compound	symmetry	system	theory	remark	result
Ca2Zn4AlSi3	C222	-	r²SCAN	doubtful	density of states within about 0.2 eV of the Fermi energy 0.199 states/eV per atom
Fe₂Co	P3̄m1, #164	+1.5% (0001) biaxial strain	r2SCAN+rVV10	-	density of states within about 0.2 eV of the Fermi energy 0.363 states/eV per atom; spin polarization near the Fermi level -28.22 %; highest spin magnetic moment among all atomic sites 2.974 μ_B
HfAu₅Al	P4/mmm, #123	-	r²SCAN	-	density of states within about 0.2 eV of the Fermi energy 0.458 states/eV per atom
KBaTa₂O₆	Fm3̄m, #225	-	LDA	-	density of states within about 0.2 eV of the Fermi energy 0.164 states/eV per atom
ZrGa2-type TiAl₂	-	+2.25% (100) biaxial strain	vdW-DF2	-	density of states within about 0.2 eV of the Fermi energy 0.468 states/eV per atom; strain energy per atom 9.770 meV atom⁻¹; mean biaxial stress (tension positive) 3.969 GPa
Ta₅Nb₂	I4/mmm, #139	biaxially strained by -4.5% in the (001) plane, cell otherwise fixed	rMS-RPBEl	-	density of states within about 0.2 eV of the Fermi energy 1.248 states/eV per atom
TiTaCr₄	F4̄3m, #216	+2% (110) biaxial strain	GGA-PBEsol	-	density of states within about 0.2 eV of the Fermi energy 0.655 states/eV per atom; strain energy per atom 11.71 meV atom⁻¹; mean biaxial stress (tension positive) 6.908 GPa
In4GaAsBi4	Imm2	-	TASK	-	density of states within about 0.2 eV of the Fermi energy 0.034 states/eV per atom
Cr₂Ni	Fmmm, #69	in the Nb₂Ni lattice	HSEsol	-	density of states within about 0.2 eV of the Fermi energy 0.765 states/eV per atom; average Fermi velocity 3.475 10⁵ m/s
NiAl2S4	C2/m	on the lattice of NiCr2S4	LDA	-	density of states within about 0.2 eV of the Fermi energy 0.418 states/eV per atom
indium sesquitelluride (In₂Te₃)	R3̄c, #167	(0001) slab, film thickness 13.3 Å	TASK	-	density of states within about 0.2 eV of the Fermi energy 0.326 states/eV per atom
Rh₄Ni	I4/m, #87	pressure: 2.5 GPa	HSE	-	density of states within about 0.2 eV of the Fermi energy 0.992 states/eV per atom
LuRu₃B	Pm3̄m, #221	-	HSE	-	density of states within about 0.2 eV of the Fermi energy 0.744 states/eV per atom; Hill shear modulus 124.3 GPa; VRH-averaged elastic modulus E 314.1 GPa; C11 425.2 GPa; C12 119.6 GPa; C44 108.2 GPa
MgSc₄PtCu₂	R3̄m, #166	-	WC	-	density of states within about 0.2 eV of the Fermi energy 0.796 states/eV per atom
tantalum monophosphide (TaP)	P6̄2m, #189	-	HSE	-	density of states within about 0.2 eV of the Fermi energy 0.275 states/eV per atom
TiTaGaC	P3̄m1, #164	-3% (0001) biaxial strain	GAM	-	density of states within about 0.2 eV of the Fermi energy 0.283 states/eV per atom; strain energy per atom 32.27 meV atom⁻¹; mean biaxial stress (tension positive) -13.08 GPa
Ti6Ga2C	P4/mmm	-	BEEF-vdW	-	density of states within about 0.2 eV of the Fermi energy 1.065 states/eV per atom
V₂MoB₄	Immm, #71	(100) slab, film thickness 4.5 Å	r2SCAN+SOC	-	density of states within about 0.2 eV of the Fermi energy 0.303 states/eV per atom
Sc₅Si₄	C2/m, #12	-	HSE	-	density of states within about 0.2 eV of the Fermi energy 0.519 states/eV per atom
Pd₃Al	Pm3̄m, #221	in the Pd₃In lattice	r²SCAN	-	density of states within about 0.2 eV of the Fermi energy 0.798 states/eV per atom; average Fermi velocity 3.469 10⁵ m/s
Mn₆NO	R3̄, #148	-	GGA-PBEsol	not the ground state; doubtful	density of states within about 0.2 eV of the Fermi energy 1.451 states/eV per atom; Hill shear modulus 104.8 GPa; VRH-averaged elastic modulus E 281.3 GPa; C11 475.2 GPa; C12 200.5 GPa; C13 231.4 GPa
CaPdSn₂	Cmcm, #63	in the BaPdSn₂ lattice	rev-vdW-DF2	-	density of states within about 0.2 eV of the Fermi energy 0.518 states/eV per atom
LaRh₂B₂O	I4/mmm, #139	shear strain of +4.5% between the [110] and [001] directions	rev-vdW-DF2	-	density of states within about 0.2 eV of the Fermi energy 0.345 states/eV per atom; strain energy per atom 7.511 meV atom⁻¹; τ 4.145 GPa
Hf₂Ru₂SiGe₃	Amm2, #38	in the Hf₂Ni₂SiGe₃ lattice	mBEEF	-	density of states within about 0.2 eV of the Fermi energy 0.493 states/eV per atom
HfMo3C4	Cmmm	-	r2SCAN-L	-	density of states within about 0.2 eV of the Fermi energy 0.565 states/eV per atom
titanium(IV) telluride (TiTe₂)	P6₃mc, #186	-	LDA (VWN)	-	density of states within about 0.2 eV of the Fermi energy 0.531 states/eV per atom
Sr3Mg2Sb4	C2/m	-	LDA	-	density of states within about 0.2 eV of the Fermi energy 0.182 states/eV per atom
LaNiBi₂	P4/nmm, #129	in the LaPdBi₂ lattice	r²SCAN	-	density of states within about 0.2 eV of the Fermi energy 0.685 states/eV per atom
HfZr3Au2	P4mm	(110) surface, 9.2 Å film	optB86b-vdW	-	density of states within about 0.2 eV of the Fermi energy 1.430 states/eV per atom
CaScLi₂Ga₂	P3̄m1, #164	in the CaScCu₂Ga₂ lattice	r²SCAN	-	density of states within about 0.2 eV of the Fermi energy 0.534 states/eV per atom
Sc2Rh4ZnPb	R-3m	-	MS-B86bl	-	density of states within about 0.2 eV of the Fermi energy 0.198 states/eV per atom
Mn₂GeSn	P4/mmm, #123	in the Mn₂GeAl lattice	LDA	-	density of states within about 0.2 eV of the Fermi energy 1.019 states/eV per atom; average Fermi velocity 2.760 10⁵ m/s; spin polarization near the Fermi level -23.79 %; highest spin magnetic moment among all atomic sites 0.592 μ_B; magnetocrystalline anisotropy energy E_MCA (positive favors an easy axis) 0.002 meV atom⁻¹; uniaxial magnetocrystalline anisotropy constant Ku (positive for easy axis) 0.024 MJ/m³